Calculated properties

CsHSeO3 in P-1
functional: r2SCAN meta-GGA
m_e*: 1.80 m0

Ru2NbTi in Fm-3m
functional: PET-OMAD-S (machine-learned potential)
remark: without LO-TO splitting
highest phonon wavenumber at q = 0 (without LO–TO splitting): 238 cm^-1

Pd2Pt5B2 in P-1
functional: r2SCAN meta-GGA
unscreened Drude plasma energy: 5.44 eV
smallest eigenvalue of the unscreened plasma frequency tensor: 4.98 eV
lowest plasmon energy ħω_pl: 22.35 eV
plasmonic figure of merit −ε′/ε″ at 633 nm: 0.57
α_s (opaque sample): 32 %
visible light transmittance of a 10 nm film: 28 %

AlSc2Y2N5 in R3m, uniaxial ε_[1-100] = +2%, ε_⊥ = 0
functional: HSE06 hybrid DFT
wavenumber of the lowest-lying optical phonon at the Brillouin zone centre (negative if imaginary): 100.5 cm^-1

Mn2SrRaO6 in P6_3/mmc
functional: r2SCAN+U shifted to the HSE06 gap
long-wavelength index of refraction: 2.31
optical dielectric constant: 5.34
optical constant n at 589 nm: 2.43
birefringence Δn at long wavelengths: 0.111
birefringence at a wavelength of 589 nm: 0.137
constringence: 14

Ba2Pt2Sb in C2/c
functional: r2SCAN+rVV10
distance between nearest platinum atoms: 2.74 Å
minimum Pt–Sb interatomic distance: 2.76 Å
minimum Ba–Pt interatomic distance: 3.24 Å

PmPuO4 in R-3m
functional: r2SCAN meta-GGA
m_n* parallel to the (001) plane: 4.4 m0
conduction-band effective mass along c: 10 m0

RuNiNd in Imma, (011) slab
functional: r2SCAN meta-GGA
remark: on (011), with the saddle 1.01 eV below the gas
r2SCAN H2S(g) dissociative chemisorption barrier: 0.00 eV

InFe4Ta in F-43m
functional: r2SCAN meta-GGA
size of the spin moment per tantalum atom with spin-orbit interaction included: 0.84 Bohr magnetons
size of the spin moment per iron atom with spin-orbit interaction included: 2.45 Bohr magnetons
total spin magnetic moment with spin-orbit coupling: 8.08 μB per formula unit

In5IrLa in P4/mmm, neutral Ir-site vacancy (V_Ir), Ir-rich
functional: r2SCAN meta-GGA
defect formation energy: 1.83 eV

inverse Heusler CoFe2Si in F-43m
functional: r2SCAN meta-GGA
density: 7.65 g/cm^3
ΔE vs. competing phases: 8 meV per atom
cohesion energy: 5.00 eV/atom
N(E_F): 0.56 per eV per atom

SrAgCu in P-6m2, (11-20) surface, 8.9 Å film
functional: r2SCAN meta-GGA
density of electronic states g(E) within roughly 0.2 eV on either side of the Fermi level: 0.434 states/eV per atom